1. amorphous Si₀.₅K₀.₂₈Na₀.₂₂O₁.₂₅: r2SCAN with HSE06's shift (remark: a learned potential made the glass) calculated band gap energy by the Tauc method 5.28 eV, real part of the refractive index at 633 nm 1.494
2. La2Y2Ge2O (I4/mmm): DFT (PBEsol) (remark: doubtful: the average over energy may be far from the value at the Fermi level itself, and can even change the other way) electronic DOS in a window of about ±0.2 eV centered on the Fermi energy 0.983 states/eV per atom
3. cubic Ba2 Co1 O6 Pa1 (Fm-3m): r2SCAN+U heat of formation -3.0 eV per atom
4. (111) cubic Ga1 Rh3 surface (Pm-3m), 13.1 Å slab: DFT (PBEsol) work function 5.0 eV
5. tetragonal Ni1 Rh1 Zn2 (P4/mmm): SOGGA electronic DOS in a window of about ±0.2 eV centered on the Fermi energy 0.350 states/eV per atom, ⟨v_F⟩ 5.042 10⁵ m/s
6. orthorhombic Ni1 Y1 Zn1 (Pnma): DFT (r2SCAN) yttrium electric field gradient (V_zz) 3.77 ×10²¹ V/m², η of the EFG at Y 0.27, nickel electric field gradient (V_zz) 4.67 ×10²¹ V/m², η of the EFG at Ni 0.45, magnitude of the Ni quadrupole coupling constant 18.3 MHz, highest Ni NQR frequency 9.45 MHz
7. Fm-3m LuS(100) on Fm-3m BaSe(100): r2SCAN+rVV10 with HSE06 band edges (remark: this method failed a lab check: a barrier's change between two metals on one substrate) n-type SBH 0.105 eV, p-type SBH 2.56 eV
8. tetragonal In1 Zn12 (I4/mmm): DFT (r2SCAN) volume 16 Å3/atom
9. Cs3Sn4Cl12 (Im-3m): r2SCAN+rVV10 interband part of Im ε(ω) at a photon energy of 3 eV 3.6, interband part of Im ε(ω) at a photon energy of 5 eV 1.4
10. orthorhombic As2 Mg2 Ni1 Ru1 (Ibam): DFT (r2SCAN) interband part of Im ε(ω) at a photon energy of 3 eV 11, interband part of Im ε(ω) at a photon energy of 5 eV 8.9
11. Li2Ni3O6 (P-1): hybrid DFT (HSE06) largest sphere-integrated Ni moment magnitude 0.89 Bohr magnetons, largest sphere-integrated O moment magnitude 0.14 Bohr magnetons
12. SrCoCuGe2 (I-4m2): DFT (r2SCAN) g(E_F) 0.47 per eV per atom